Simulation summary

formula, space group, case, functional, remark, result
BaPd(010) [Cmcm]/Ta₂Ni(110) [I4/mcm] interface, -, -, r2SCAN+rVV10, -, work of separation 2.08 J/m²; shortest distance across 2.73 Å; contact potential -1.81 eV
Ti3Sn7O20, Cmmm, -, r2SCAN meta-GGA, -, calculated band gap 2.37 eV
Y₂Ge₂O₇, P4₃2₁2, -, r2SCAN meta-GGA, -, hole mass (in the ab plane) 25 m_e; hole mass (along c) 6.4 m_e
CrTi deposited on a-HfO₂, -, -, r2SCAN meta-GGA, a learned potential made the glass, work function of the parted electrode 3.563 eV; unrelaxed work of separation 3.685 J/m²
Cd₈Al₈Sb₇PTe₈, P1, (134̄) face, r2SCAN meta-GGA, -, surface energy 0.42 J/m²
Zn₃Al₂S₆ (zinc aluminum sulfide), R3, mobile electrons, r2SCAN+SOC, -, Seebeck coefficient at 600 K (doping 1e+18 per cm³) -409 μV/K; Seebeck coefficient at 600 K (doping 1e+19 per cm³) -220 μV/K; Seebeck coefficient at 600 K (doping 1e+20 per cm³) -103 μV/K
BaCu₂ZrS₄ (barium copper zirconium sulfide), I222, -, r2SCAN+SOC, -, valence spin splitting 0.00 meV; valence spin splitting coefficient α 0.09 eV Å; conduction spin splitting 27 meV
intermetallic Nb₂RhPt, P4/mmm, -, r2SCAN meta-GGA, -, states at the Fermi level per eV per atom of its element (Nb 4d) 0.95; states at the Fermi level per eV per atom of its element (Rh 4d) 0.39; states at the Fermi level per eV per atom of its element (Pt 5d) 0.22
intermetallic MnFe₆Ga₆, Immm, dilute solid solution of magnesium, r2SCAN meta-GGA, it replaces Mn; with a chemical potential of -0.52 eV for the replaced atom, heat of solution from its element -0.35 eV
amorphous N42W41Si17, -, -, r2SCAN meta-GGA, a learned potential made the glass, density 11.2 g/cm³
Sr₂CoWO₆ (strontium cobalt tungsten oxide), P1̄, -, r2SCAN+U, -, elastic constant (C45) -21.5 GPa; elastic constant (C46) -3.1 GPa; elastic constant (C56) 4.4 GPa
LaCuPt2Zn2, Cccm, -, vdW-DF3-opt1, -, density of states within about 0.4 eV of the Fermi level 0.424 states/eV per atom
rock-salt SrO, Fm-3m, "interstitial Sr, in the growth that favours it most", r2SCAN with HSE06 band edges, further charges may be stable, formation energy with Fermi level at valence band top (charge +1) 3.59 eV; formation energy with Fermi level at valence band top (charge 0) 8.37 eV
BiNb₆Te₈ (bismuth niobium telluride), P3̄, -, r2SCAN meta-GGA, -, states at Fermi level with spin-orbit coupling 0.67 per eV per atom
Sc₂O₂S, P3̄m1, -, TASK, -, hole mass (harmonic mean over directions) 0.750 m_e
Mn6Zn2CN, P4/mmm, -, r2SCAN meta-GGA, -, interband ε2 (0.5 eV) 32; interband ε2 (0.75 eV) 33; interband ε2 (1 eV) 20; interband ε2 (1.25 eV) 19; interband ε2 (1.5 eV) 18; interband ε2 (2 eV) 18
BaCo2(PO4)2, R-3, -, r2SCAN+U and HSE06, -, strongest infrared line 923 cm-1; strongest infrared line's intensity 3990 km/mol; total infrared intensity 8488 km/mol; highest polar longitudinal frequency 1168 cm-1
ScHI2, P63/mmc, start: r²SCAN, GW (G0W0@r2SCAN), -, calculated band gap 3.31 eV
Ba₂FeSbS₅, Pnma, "(011) face, terminated by BaS over SbS₂, from the bulk band edges", r2SCAN+rVV10, -, surface electron affinity 3.24 eV
Sr₃NiScO₆ (strontium nickel scandium oxide), C2/c, "(001) face, terminated by a half layer of Ni over O", r2SCAN+U, -, outer atoms move out from slab middle (Ni) -0.19 Å
GeSe₂, P3₁21, -, SevenNet-0 (machine-learned potential), -, highest zone-centre vibration of the computed cell 252.3 cm⁻¹
Ti5Si4, P41212, -, r2SCAN meta-GGA, -, mean on site force constant (Ti) 188 N/m; mean on site force constant (Si) 192 N/m
β-ZrSi, Cmcm, ε_biax = +1% in the (010) plane, r2SCAN meta-GGA, -, lowest optical phonon at the zone centre (negative if imaginary) 152.3 cm⁻¹
intermetallic ScAu₂Zn, Fm3̄m, -, r2SCAN meta-GGA, -, bulk modulus 122 GPa